Simulation summary

crystal & space group & functional & Ni quadrupolar coupling constant C$_Q$ (absolute value) [MHz] & highest zero-field quadrupole resonance frequency of the Ni nuclei [MHz] \\
\hline
CaNi2Al5 & Immm & r²SCAN & 4.54 & 2.27 \\